First-principles data

## Hf2SnVO8 (space group Cmm2)
DFT (r2SCAN) results
unit cell volume: 282.0 Å³
number of atoms in the cell: 24

## In3P2As (space group Imm2)
PET-OMat-S (machine-learned potential) results
cell volume: 329.6 Å³
number of atoms in the cell: 12